Computed values

According to r²SCAN shifted to the HSE06 gap, rhombohedral Ag2TiI6O18 in R-3 has a refractive index at long wavelengths of 2.13, an electronic permittivity of 4.53, a refractive index at 589 nm of 2.20, a birefringence at long wavelengths of 0.019, a birefringence at 589 nm of 0.012 and a Abbe number of 22. At the r²SCAN shifted to the HSE06 gap level, CaCu$_{2}$O$_{4}$ in #141 shows a refractive index at long wavelengths of 2.14, an electronic permittivity of 4.60, a refractive index at 589 nm of 2.27, a birefringence at long wavelengths of 0.634, a birefringence at 589 nm of 0.758 and a Abbe number of 11. At the r²SCAN+rVV10 shifted to the HSE06 gap level, GdAtCl$_{2}$ in #12 shows a refractive index at long wavelengths of 1.88, an electronic permittivity of 3.55, a refractive index at 589 nm of 1.93, a birefringence at long wavelengths of 0.113, a birefringence at 589 nm of 0.132 and a Abbe number of 26. According to r²SCAN+rVV10 shifted to the HSE06 gap, FrEuBi in #129 has a refractive index at long wavelengths of 2.68, an electronic permittivity of 7.16, a refractive index at 589 nm of 2.65, a birefringence at long wavelengths of 0.050, a birefringence at 589 nm of 0.178 and an onset of direct absorption at 1 per μm of 1.24 eV. According to r²SCAN+rVV10 shifted to the HSE06 gap, K$_{3}$NaAg$_{2}$P$_{2}$ in #6 has a refractive index at long wavelengths of 2.61, an electronic permittivity of 6.81, a refractive index at 589 nm of 3.47, a birefringence at long wavelengths of 0.512, a birefringence at 589 nm of 1.558 and an onset of direct absorption at 1 per μm of 2.03 eV. At the r²SCAN+rVV10 shifted to the HSE06 gap level, Tl$_{5}$GaCl$_{8}$ in #216 shows a refractive index at long wavelengths of 1.87, an electronic permittivity of 3.51, a refractive index at 589 nm of 1.93, a Abbe number of 21, an onset of direct absorption at 1 per μm of 4.33 eV and a calculated onset above band gap of 0.09 eV. According to r²SCAN+rVV10 shifted to the HSE06 gap, CsTiSe$_{2}$S in #2 has a refractive index at long wavelengths of 2.59, an electronic permittivity of 6.71, a refractive index at 589 nm of 3.55, a birefringence at long wavelengths of 0.675, a birefringence at 589 nm of 2.332 and an onset of direct absorption at 1 per μm of 1.84 eV. At the r²SCAN shifted to the HSE06 gap level, CaCd$_{2}$O$_{3}$ in #164 shows a refractive index at long wavelengths of 2.09, an electronic permittivity of 4.37, a refractive index at 589 nm of 2.18, a birefringence at long wavelengths of 0.021, a birefringence at 589 nm of 0.028 and an onset of direct absorption at 1 per μm of 3.17 eV. At the r²SCAN shifted to the HSE06 gap level, monoclinic La2ScVS6 in P2_1/c shows a refractive index at long wavelengths of 2.71, an electronic permittivity of 7.35, a refractive index at 589 nm of 2.53, a birefringence at long wavelengths of 0.086, a birefringence at 589 nm of 0.307 and an onset of direct absorption at 1 per μm of 1.66 eV. According to r²SCAN+rVV10 shifted to the HSE06 gap, C28H12F4N4O2S2 in P-1 has a refractive index at long wavelengths of 2.55, an electronic permittivity of 6.49, a refractive index at 589 nm of 1.66, a birefringence at long wavelengths of 1.130, a birefringence at 589 nm of 0.585 and an onset of direct absorption at 1 per μm of 0.78 eV. At the r²SCAN+rVV10 shifted to the HSE06 gap level, Pd(SO$_{4}$)$_{2}$·2H$_{2}$O in #14 shows a refractive index at long wavelengths of 2.07, an electronic permittivity of 4.27, a refractive index at 589 nm of 2.24, a birefringence at long wavelengths of 0.189, a birefringence at 589 nm of 0.288 and a Abbe number of 6.4. At the r²SCAN+rVV10 shifted to the HSE06 gap level, Tl$_{3}$I$_{2}$Cl in #15 shows a refractive index at long wavelengths of 2.32, an electronic permittivity of 5.39, a refractive index at 589 nm of 2.49, a birefringence at long wavelengths of 0.011, a birefringence at 589 nm of 0.017 and an onset of direct absorption at 1 per μm of 2.78 eV. According to r²SCAN+rVV10 shifted to the HSE06 gap, Al$_{2}$SnBr$_{8}$ in #12 has a refractive index at long wavelengths of 1.91, an electronic permittivity of 3.65, a refractive index at 589 nm of 1.97, a birefringence at long wavelengths of 0.100, a birefringence at 589 nm of 0.113 and a Abbe number of 19. According to r²SCAN+rVV10 shifted to the HSE06 gap, Ag$_{3}$TeSe$_{3}$Br in #160 has a refractive index at long wavelengths of 2.69, an electronic permittivity of 7.21, a refractive index at 589 nm of 3.30, a birefringence at long wavelengths of 0.218, a birefringence at 589 nm of 0.522 and an onset of direct absorption at 1 per μm of 1.98 eV. At the r²SCAN shifted to the HSE06 gap level, BaY$_{2}$Si$_{3}$O$_{10}$ in #11 shows a refractive index at long wavelengths of 1.71, an electronic permittivity of 2.94, a refractive index at 589 nm of 1.73, a birefringence at long wavelengths of 0.022, a birefringence at 589 nm of 0.023 and a Abbe number of 63. According to r²SCAN+rVV10 shifted to the HSE06 gap, Tl$_{2}$CuPSe$_{4}$ in #82 has a refractive index at long wavelengths of 3.02, an electronic permittivity of 9.12, a refractive index at 589 nm of 3.70, a birefringence at long wavelengths of 0.302, a birefringence at 589 nm of 0.343 and an onset of direct absorption at 1 per μm of 1.73 eV. At the r²SCAN+U shifted to the HSE06 gap level, PdCrTaO$_{6}$ in #102 shows a refractive index at long wavelengths of 2.64, an electronic permittivity of 6.95, a refractive index at 589 nm of 2.95, a birefringence at long wavelengths of 0.149, a birefringence at 589 nm of 0.150 and an onset of direct absorption at 1 per μm of 2.14 eV. According to r²SCAN shifted to the HSE06 gap + SOC, PbIn$_{2}$Cl$_{4}$ in #55 has a refractive index at long wavelengths of 2.16, an electronic permittivity of 4.65, a refractive index at 589 nm of 2.30, a birefringence at long wavelengths of 0.049, a birefringence at 589 nm of 0.080 and an onset of direct absorption at 1 per μm of 2.80 eV. At the r²SCAN+U+rVV10 shifted to the HSE06 gap level, RbFe$_{2}$SnBr$_{8}$ in #1 shows a refractive index at long wavelengths of 1.99, an electronic permittivity of 3.96, a refractive index at 589 nm of 2.26, a birefringence at long wavelengths of 0.026, a birefringence at 589 nm of 0.060 and an onset of direct absorption at 1 per μm of 2.11 eV. According to r²SCAN shifted to the HSE06 gap, K$_{3}$NaSi$_{4}$ in #14 has a refractive index at long wavelengths of 2.62, an electronic permittivity of 6.85, a refractive index at 589 nm of 3.36, a birefringence at long wavelengths of 0.025, a birefringence at 589 nm of 0.207 and an onset of direct absorption at 1 per μm of 2.01 eV. At the r²SCAN shifted to the HSE06 gap + SOC level, Li$_{3}$BiI$_{6}$ in #5 shows a refractive index at long wavelengths of 2.40, an electronic permittivity of 5.74, a refractive index at 589 nm of 2.78, a birefringence at long wavelengths of 0.056, a birefringence at 589 nm of 0.099 and an onset of direct absorption at 1 per μm of 2.48 eV. According to r²SCAN shifted to the HSE06 gap, Ba$_{2}$Pt$_{3}$O$_{8}$ in #12 has a refractive index at long wavelengths of 2.24, an electronic permittivity of 5.01, a refractive index at 589 nm of 2.34, a birefringence at long wavelengths of 0.203, a birefringence at 589 nm of 0.237 and an onset of direct absorption at 1 per μm of 2.66 eV. According to r²SCAN+rVV10 shifted to the HSE06 gap, C$_{12}$H$_{8}$Br$_{2}$CoN$_{4}$ in #2 has a refractive index at long wavelengths of 1.81, an electronic permittivity of 3.27, a refractive index at 589 nm of 1.85, a birefringence at long wavelengths of 0.294, a birefringence at 589 nm of 0.320 and a Abbe number of 23. According to r²SCAN shifted to the HSE06 gap, K$_{2}$TmPuO$_{6}$ in #225 (remark: 4f levels left out) has a refractive index at long wavelengths of 2.15, an electronic permittivity of 4.61, a refractive index at 589 nm of 2.29, a Abbe number of 8.6, an onset of direct absorption at 1 per μm of 3.14 eV and a calculated onset above band gap of 0.03 eV. According to r²SCAN shifted to the HSE06 gap, HoB$_{12}$H$_{12}$ in #15 has a refractive index at long wavelengths of 1.96, an electronic permittivity of 3.85, a refractive index at 589 nm of 1.84, a birefringence at long wavelengths of 0.055, a birefringence at 589 nm of 0.297 and an onset of direct absorption at 1 per μm of 1.63 eV. At the r²SCAN shifted to the HSE06 gap + SOC level, RaPb$_{3}$Se$_{4}$ in #65 shows a refractive index at long wavelengths of 3.74, an electronic permittivity of 14.0, a refractive index at 589 nm of 4.38, a birefringence at long wavelengths of 0.036, a birefringence at 589 nm of 0.155 and an onset of direct absorption at 1 per μm of 0.81 eV. At the r²SCAN+U shifted to the HSE06 gap level, TlUCl$_{6}$ in #12 shows a refractive index at long wavelengths of 1.87, an electronic permittivity of 3.50, a refractive index at 589 nm of 1.93, a birefringence at long wavelengths of 0.043, a birefringence at 589 nm of 0.049 and a Abbe number of 19. According to r²SCAN shifted to the HSE06 gap, Ba2PuO2(PO4)2 in C2/m has a refractive index at long wavelengths of 1.77, an electronic permittivity of 3.13, a refractive index at 589 nm of 1.81, a birefringence at long wavelengths of 0.098, a birefringence at 589 nm of 0.090 and a Abbe number of 22. According to r²SCAN+rVV10 shifted to the HSE06 gap, cubic Fr2KScI6 in Fm-3m has a refractive index at long wavelengths of 1.89, an electronic permittivity of 3.59, a refractive index at 589 nm of 1.97, a Abbe number of 16, an onset of direct absorption at 1 per μm of 3.75 eV and a calculated onset above band gap of 0.22 eV. At the r²SCAN+rVV10 shifted to the HSE06 gap level, C$_{7}$H$_{7}$N$_{3}$ in #29 shows a refractive index at long wavelengths of 1.89, an electronic permittivity of 3.59, a refractive index at 589 nm of 2.00, a birefringence at long wavelengths of 0.525, a birefringence at 589 nm of 0.649 and a Abbe number of 10. At the r²SCAN+rVV10 shifted to the HSE06 gap level, NiAl$_{2}$Se$_{4}$ in #166 shows a refractive index at long wavelengths of 2.61, an electronic permittivity of 6.79, a refractive index at 589 nm of 3.01, a birefringence at long wavelengths of 0.053, a birefringence at 589 nm of 0.405 and an onset of direct absorption at 1 per μm of 2.20 eV. According to r²SCAN+U shifted to the HSE06 gap, NaCoInF$_{6}$ in #163 has a refractive index at long wavelengths of 1.46, an electronic permittivity of 2.14, a refractive index at 589 nm of 1.47, a birefringence at long wavelengths of 0.039, a birefringence at 589 nm of 0.041 and a Abbe number of 68.